Simulation summary

compound  symmetry  method  remark  top optical phonon [cm-1]
Nb2RuCu  Fm-3m  BEEF-vdW  without LO-TO splitting  170